First-principles data

| Formula | Symmetry | Theory | Unit-cell volume [Å³] | Number of atoms in the cell |
|---|---|---|---|---|
| ordered In0.5GaAl0.5O3 | C2/c | DFT-HSE06 | 440.5 | 40 |